{"compound": "triclinic C20H14CdN16S2", "space_group": "P-1", "method": "r²SCAN+rVV10", "mean Bader charge on cadmium atoms [e]": 1.37, "mean Bader charge on carbon atoms [e]": 0.67, "mean Bader charge on nitrogen atoms [e]": -1.08, "mean Bader charge on hydrogen atoms [e]": 0.16, "mean Bader charge on sulfur atoms [e]": 0.14}
{"compound": "α-Sr3(PO4)2", "space_group": "R-3m", "method": "r2SCAN", "mean Bader charge on strontium atoms [e]": 1.68, "mean Bader charge on phosphorus atoms [e]": 3.86, "mean Bader charge on oxygen atoms [e]": -1.59}